Simulation summary

r²SCAN run on LiTiOF3 (space group P1) finished: calculated density = 2.72 g/cm^3, E_hull (compound itself excluded from the hull) = 40 meV atom⁻¹, cohesive energy (E_coh) = 5.38 eV per atom
LDA run on InGa3Se3S (space group P3m1) finished: hole effective mass (harmonic mean over directions) = 0.174 m₀
HSE06 run on antifluorite Li2S (space group Fm-3m) finished: computed direct band gap = 5.39 eV, calculated density = 1.67 g/cm^3; vs expt.: density = 1.64 g/cm³ (cubic, 298 K)
r2SCAN+D4 run on InGaS₂ (space group P6₃mc), sheet, 2 layers (remark: doubtful) finished: conduction band minimum below the vacuum level = 4.79 eV